CsSrPSe4 in P21/m, no. 11 by r²SCAN+rVV10 -> volume 32 A^3/atom
Ti4AlAg3 in I4/mmm, no. 139 by PET-OMAD-S (machine-learned potential) -> volume 16 A^3/atom
SnPtS2Se2 in C2/m, +1.6% uniaxial strain along [001] by PET-MAD-S 1.6+D3(BJ) (machine-learned potential) -> volume 23 A^3/atom
PtIrO4 in Cmmm, no. 65 by DFT-r2SCAN -> volume 11 A^3/atom
Rh3CuZn2 in Cmmm, no. 65 by DFT-r2SCAN -> volume 13 A^3/atom
MnFeSnSe3 in R3m, no. 160 by r²SCAN+rVV10 -> volume 25 A^3/atom
Li3SbSe3S in Cm, no. 8 by DFT-r2SCAN -> volume 24 A^3/atom
NbPt2SSe5 in Cm, no. 8 by rev-vdW-DF2 -> volume 21 A^3/atom
SiSn in Cm, no. 8 by DFT-PBEsol -> volume 29 A^3/atom
La2Pt3In5 in Cmc21, no. 36 by DFT-r2SCAN -> volume 23 A^3/atom
ZrTi2Al4 in I4/mmm, no. 139 by TM -> volume 17 A^3/atom
YSb3Se6 in P21/m by DFT-r2SCAN -> volume 29 A^3/atom